DFT results

Y3Cu8In (R3m); r²SCAN; reflectance (450 nm): 57 %; reflectance (550 nm): 54 %; reflectance (633 nm): 58 %; reflectance (650 nm): 58 %
Zr2Co (Cmcm); r²SCAN; resistivity times mean free path along worst axis: 18.5 ×10⁻¹⁶ Ω m²
ScV2O6 (P21); r²SCAN+U; volume: 10.6 Å³ per atom
Rb2Ra2O3 (C2/m); r²SCAN+rVV10 shifted to the HSE06 gap; calculated onset above band gap: 0.64 eV; onset of direct absorption at 10 per μm: 2.94 eV; direct absorption at 589 nm: 0.00 per μm; efficiency of an ideal solar cell 0.5 μm thick by direct absorption: 10.8 %
barium bismuth oxide (Pm-3m); r²SCAN; mean Bader basin volume (Ba): 24.7 Å³; mean Bader basin volume (Bi): 14.0 Å³; mean Bader basin volume (O): 14.9 Å³
Y9C4OI8 (Pmmn); r²SCAN+rVV10; states at the Fermi level per eV per atom of its element (Y 4d): 0.51; states at the Fermi level per eV per atom of its element (C 2p): 0.030; states at the Fermi level per eV per atom of its element (O 2p): 0.032; states at the Fermi level per eV per atom of its element (I 5p): 0.022
Ta2Mo2O11 (R-3m); HSE; calculated least direct gap: 4.04 eV; calculated band gap with spin-orbit coupling: 3.93 eV
Sc3AgAu2 (P4/mmm); r²SCAN; states at Fermi level with spin-orbit coupling: 0.66 per eV per atom
Sr2LaNbO6 (C2/m); vdW-DF2; volume: 16.1 Å³ per atom
KCuRhBr6 (C2); r²SCAN+U+rVV10; mean Bader charge (K): 0.85 e; mean Bader charge (Cu): 0.84 e; mean Bader charge (Rh): 0.75 e; mean Bader charge (Br): -0.41 e
P4/mbm Nb3B2(111) on Fm-3m Pb(100); r²SCAN+rVV10; work of separation: 2.38 J/m²; shortest distance across: 2.34 Å; contact potential: 0.25 eV
YNiGaAl3 (Cmcm); r²SCAN; plasma frequency: 4.42 eV; rms Fermi velocity: 6.14 ×10⁵ m/s; resistivity times mean free path: 16.7 ×10⁻¹⁶ Ω m²; lowest plasma frequency: 2.98 eV; highest plasma frequency: 5.01 eV; resistivity times mean free path along best axis: 13.0 ×10⁻¹⁶ Ω m²
ordered Sr1.25Ca0.75Si (Pm); HSE06+SOC; undoped Seebeck coefficient (best conducting, 600 K): -549 μV/K; undoped Seebeck coefficient (best conducting, 900 K): -388 μV/K; undoped Seebeck coefficient (second, 600 K): 220 μV/K; undoped Seebeck coefficient (third, 600 K): -659 μV/K; undoped Seebeck coefficient (third, 900 K): -484 μV/K
Mg2CdTe3 (Cc); HSE06 with spin-orbit coupling; band gap with spin-orbit coupling in HSE06: 2.47 eV; spin splitting at the valence edge in HSE06: 0.000 meV; linear coefficient of the valence edge's spin splitting in HSE06: 0.03 eV Å; share of Rashba's pattern in the valence edge's spins in HSE06: 0.00 %; spin splitting at the conduction edge in HSE06: 0.000 meV; linear coefficient of the conduction edge's spin splitting in HSE06: 0.02 eV Å
ordered ZnSe0.75S0.25 (R3m); G0W0@r²SCAN; calculated band gap by G0W0: 2.84 eV
Er3Co2Ge4 (C2/m); r²SCAN; plasma frequency: 2.23 eV; rms Fermi velocity: 2.76 ×10⁵ m/s; resistivity times mean free path: 30.1 ×10⁻¹⁶ Ω m²; lowest plasma frequency: 1.74 eV; highest plasma frequency: 2.58 eV; resistivity times mean free path along best axis: 23.9 ×10⁻¹⁶ Ω m²
MgPd4Ga2 (Cc); r²SCAN; states at the Fermi level per eV per atom of its element (Pd 4d): 0.18; states at the Fermi level per eV per atom of its element (Ga 4s): 0.068; states at the Fermi level per eV per atom of its element (Ga 4p): 0.36
Ca3Mg2 (Fdd2); r²SCAN; states at the Fermi level per eV per atom of its element (Ca 3d): 0.84
Sr3(BO3)P (P63/mmc); r²SCAN shifted to the HSE06 gap; refractive index at long wavelengths: 2.11; electronic permittivity: 4.43; refractive index at 589 nm: 2.24; birefringence at long wavelengths: 0.073; birefringence at 589 nm: 0.112; Abbe number: 10
defect chalcopyrite mercury selenogallate (I-4); r²SCAN+SOC; undoped Seebeck coefficient (900 K): -567 μV/K
Ba8Ni2Cu (C2/m); r²SCAN; calculated band gap: 0.00 eV
TaTiN (P4/nmm); r²SCAN; volume: 12.6 Å³ per atom
La4Y3In4 (Immm); r²SCAN (remark: metallic, and in good metals electrons carry most of the heat); bulk over shear modulus: 1.97; longitudinal sound speed: 3.62 km/s; transverse sound speed: 1.99 km/s; mean sound speed: 2.22 km/s; Debye temperature: 210 K; minimum lattice thermal conductivity: 0.43 W/(m K)
BaTl2As2 (R-3m); GGA-PBEsol; volume: 31.2 Å³ per atom